formula, symmetry, method, result
BiMnSbO6, P-31c, r²SCAN+U shifted to the HSE06 gap, n(0) 2.35; optical permittivity ε_opt 5.52; optical constant n at 589 nm 2.51; optical birefringence (λ → ∞) 0.038; birefringence value (Δn) at λ = 589 nm 0.033; photon energy hν at the 1 per micron onset of direct absorption 2.75 eV
NbTaLi2Se4, No. 187, r²SCAN shifted to the HSE06 gap, n(0) 3.45; optical permittivity ε_opt 11.9; optical constant n at 589 nm 4.46; optical birefringence (λ → ∞) 0.728; birefringence value (Δn) at λ = 589 nm 1.504; photon energy hν at the 1 per micron onset of direct absorption 1.68 eV
IrZnCaO5, No. 15, r²SCAN shifted to the HSE06 gap, n(0) 2.85; optical permittivity ε_opt 8.10; optical constant n at 589 nm 3.75; optical birefringence (λ → ∞) 0.087; birefringence value (Δn) at λ = 589 nm 0.693; photon energy hν at the 1 per micron onset of direct absorption 1.58 eV
CdGdCsS3, No. 63, r²SCAN+rVV10 shifted to the HSE06 gap, n(0) 2.18; optical permittivity ε_opt 4.74; optical constant n at 589 nm 2.27; optical birefringence (λ → ∞) 0.105; birefringence value (Δn) at λ = 589 nm 0.127; constringence 17
wurtz-stannite GaCd2AgSe4, No. 31, r²SCAN+rVV10 shifted to the HSE06 gap, n(0) 2.55; optical permittivity ε_opt 6.50; optical constant n at 589 nm 2.77; optical birefringence (λ → ∞) 0.021; birefringence value (Δn) at λ = 589 nm 0.072; photon energy hν at the 1 per micron onset of direct absorption 1.63 eV
CeLi2S3, No. 15, r²SCAN shifted to the HSE06 gap, n(0) 2.56; optical permittivity ε_opt 6.54; optical constant n at 589 nm 3.00; optical birefringence (λ → ∞) 0.129; birefringence value (Δn) at λ = 589 nm 0.233; photon energy hν at the 1 per micron onset of direct absorption 2.31 eV
CaFeO2Cl, C2/m, r²SCAN+U shifted to the HSE06 gap, n(0) 1.88; optical permittivity ε_opt 3.55; optical constant n at 589 nm 1.94; optical birefringence (λ → ∞) 0.103; birefringence value (Δn) at λ = 589 nm 0.133; constringence 22
In2LaRbBr6, No. 146, r²SCAN+rVV10 shifted to the HSE06 gap, n(0) 1.93; optical permittivity ε_opt 3.72; optical constant n at 589 nm 2.00; optical birefringence (λ → ∞) 0.029; birefringence value (Δn) at λ = 589 nm 0.034; constringence 18
CrP3O9 (chromium(III) metaphosphate), No. 9, r²SCAN+U shifted to the HSE06 gap, n(0) 1.64; optical permittivity ε_opt 2.69; optical constant n at 589 nm 1.66; optical birefringence (λ → ∞) 0.028; birefringence value (Δn) at λ = 589 nm 0.031; constringence 59
Cs2LaPrSe4, P2/m, r²SCAN+rVV10 shifted to the HSE06 gap, n(0) 2.26; optical permittivity ε_opt 5.11; optical constant n at 589 nm 2.42; optical birefringence (λ → ∞) 0.092; birefringence value (Δn) at λ = 589 nm 0.129; photon energy hν at the 1 per micron onset of direct absorption 3.08 eV
C13H15N3S, Cc, r²SCAN+rVV10 shifted to the HSE06 gap, n(0) 1.84; optical permittivity ε_opt 3.37; optical constant n at 589 nm 1.90; optical birefringence (λ → ∞) 0.146; birefringence value (Δn) at λ = 589 nm 0.150; constringence 16
ZnRuCl6, C2/m, r²SCAN+rVV10 shifted to the HSE06 gap, n(0) 2.22; optical permittivity ε_opt 4.93; optical constant n at 589 nm 2.47; optical birefringence (λ → ∞) 0.374; birefringence value (Δn) at λ = 589 nm 0.614; photon energy hν at the 1 per micron onset of direct absorption 2.26 eV